CuS4SnV (space group Imma) by r²SCAN -> elastic constant (C11) 133 GPa, elastic constant (C12) 49.9 GPa, elastic constant (C13) 54.5 GPa, elastic constant (C22) 149 GPa, elastic constant (C23) 73.3 GPa, elastic constant (C33) 139 GPa
BaEuFe2O5 (space group P4/mmm) by r2SCAN+U -> elastic constant (C11) 254 GPa, elastic constant (C12) 157 GPa, elastic constant (C13) 71.9 GPa, elastic constant (C33) 198 GPa, elastic constant (C44) 68.5 GPa, elastic constant (C66) 127 GPa
CFY2 (space group P2/m) by r²SCAN -> elastic constant (C44) 66.8 GPa, elastic constant (C55) 51.0 GPa, elastic constant (C66) 39.4 GPa, elastic constant (C15) -1.2 GPa, elastic constant (C25) -0.8 GPa, elastic constant (C35) -4.9 GPa
MnRh5Sc4 (space group P4/mmm) by r²SCAN -> elastic constant (C11) 255 GPa, elastic constant (C12) 105 GPa, elastic constant (C13) 101 GPa, elastic constant (C33) 260 GPa, elastic constant (C44) 63.3 GPa, elastic constant (C66) 67.0 GPa